r²SCAN run on Fe2TiSi in #225 finished: degree of cancellation of the positive thermal expansivity contribution by negative-γ phonon modes at T = 300 K (r2SCAN meta-GGA) = 0.00 %, mean linear thermal expansion coefficient at 300 K within the full quasi-harmonic approximation (r2SCAN) = 6.7 10⁻⁶/K, high-temperature limit of αK_T calculated with r²SCAN = 5.71 MPa/K
r²SCAN run on LaSiBO5 in P31 finished: degree of cancellation of the positive thermal expansivity contribution by negative-γ phonon modes at T = 300 K (r2SCAN meta-GGA) = 2 %, mean linear thermal expansion coefficient at 300 K within the full quasi-harmonic approximation (r2SCAN) = 3.7 10⁻⁶/K
r²SCAN run on TiV3B8 in P6/mmm finished: degree of cancellation of the positive thermal expansivity contribution by negative-γ phonon modes at T = 300 K (r2SCAN meta-GGA) = 0.00 %, mean linear thermal expansion coefficient at 300 K within the full quasi-harmonic approximation (r2SCAN) = 5.8 10⁻⁶/K